Simulation summary

| compound | symmetry | functional | result |
|---|---|---|---|
| Sc2Rh2In3 | C2/m | r2SCAN | volume of the unit cell (Z = 2) 277.3 Å³ |
| CoSn6Sb | C2/m | r2SCAN | unit cell volume 893.8 Å³; number of atoms in the cell 32; volume per atom 27.93 Å³ |